We ran r2SCAN meta-GGA on orthorhombic V3PdPt4 (space group Pmmm) and found that its resistivity times mean free path along worst axis is 21.4 ×10⁻¹⁶ Ω m². We ran r2SCAN meta-GGA on orthorhombic Y2Zn3Ge4 (space group Cmce) and found that its resistivity times mean free path along worst axis is 39.8 ×10⁻¹⁶ Ω m². We ran r2SCAN meta-GGA on Y3NiAg (space group C2/m) and found that its resistivity times mean free path along worst axis is 34.6 ×10⁻¹⁶ Ω m² and its spin polarisation of current is -11 %. When YPtGa4 (space group Cmcm) is calculated with r2SCAN meta-GGA, the resistivity times mean free path along worst axis is 26.4 ×10⁻¹⁶ Ω m². We ran r2SCAN+rVV10 on monoclinic Ba2ZnGaN (space group P2_1/m) and found that its resistivity times mean free path along worst axis is 350 ×10⁻¹⁶ Ω m². We ran r2SCAN meta-GGA on Ba2SrMg3 (space group P4/mmm) and found that its resistivity times mean free path along worst axis is 25.9 ×10⁻¹⁶ Ω m². We ran r2SCAN meta-GGA on monoclinic MnPt3Zn (space group C2/c) and found that its resistivity times mean free path along worst axis is 21.2 ×10⁻¹⁶ Ω m². When trigonal SrIn2Sn2 (space group P-3m1) is calculated with r2SCAN meta-GGA, the resistivity times mean free path along worst axis is 87.3 ×10⁻¹⁶ Ω m². When LaCuAu4In2 (space group R-3m) is calculated with r2SCAN meta-GGA, the resistivity times mean free path along worst axis is 32.9 ×10⁻¹⁶ Ω m². When Zr3C2O (space group C2/m) is calculated with r2SCAN meta-GGA, the resistivity times mean free path along worst axis is 16.3 ×10⁻¹⁶ Ω m². We ran r2SCAN meta-GGA on rhombohedral Fe5Co3 (space group R-3m) and found that its resistivity times mean free path along worst axis is 13.4 ×10⁻¹⁶ Ω m² and its spin polarisation of current is 87 %. We ran r2SCAN meta-GGA on monoclinic Pt5Sb2 (space group C2/c) and found that its resistivity times mean free path along worst axis is 24.0 ×10⁻¹⁶ Ω m². We ran r2SCAN meta-GGA on monoclinic MnFe2GaN (space group C2/m) and found that its resistivity times mean free path along worst axis is 27.6 ×10⁻¹⁶ Ω m². We ran r2SCAN meta-GGA on Y3MgFe8 (space group R3m) and found that its resistivity times mean free path along worst axis is 25.5 ×10⁻¹⁶ Ω m² and its spin polarisation of current is 62 %. We ran r2SCAN meta-GGA on orthorhombic TaNiIr (space group Cmcm) and found that its resistivity times mean free path along worst axis is 26.6 ×10⁻¹⁶ Ω m². We ran r2SCAN meta-GGA on CoNi3Pd4 (space group C2/m) and found that its resistivity times mean free path along worst axis is 9.22 ×10⁻¹⁶ Ω m² and its spin polarisation of current is 59 %. When trigonal La3Mg2Ga (space group P-3m1) is calculated with r2SCAN meta-GGA, the resistivity times mean free path along worst axis is 19.5 ×10⁻¹⁶ Ω m². When hexagonal Ti3Ir2Sn3 (space group P-62m) is calculated with r2SCAN meta-GGA, the resistivity times mean free path along worst axis is 21.8 ×10⁻¹⁶ Ω m² and the spin polarisation of current is 1 %. We ran r2SCAN meta-GGA on orthorhombic Pt3Sb2 (space group Ibam) and found that its resistivity times mean free path along worst axis is 27.4 ×10⁻¹⁶ Ω m². When trigonal Cs3Cu2HgCl9 (space group P-3m1) is calculated with r2SCAN+U+rVV10, the resistivity times mean free path along worst axis is 52.0 ×10⁻¹⁶ Ω m² and the spin polarisation of current is 0.0 %. We ran r2SCAN+rVV10 on monoclinic Tl5NpS4 (space group C2/m) and found that its resistivity times mean free path along worst axis is 480 ×10⁻¹⁶ Ω m² and its spin polarisation of current is 25 %. When YMg3Rh (space group P21/m) is calculated with r2SCAN meta-GGA, the resistivity times mean free path along worst axis is 22.1 ×10⁻¹⁶ Ω m². We ran r2SCAN meta-GGA on tetragonal Ti4RhPd3 (space group P4/mmm) and found that its resistivity times mean free path along worst axis is 16.8 ×10⁻¹⁶ Ω m². When orthorhombic Sr5Ga6 (space group Cmmm) is calculated with r2SCAN meta-GGA, the resistivity times mean free path along worst axis is 80.1 ×10⁻¹⁶ Ω m².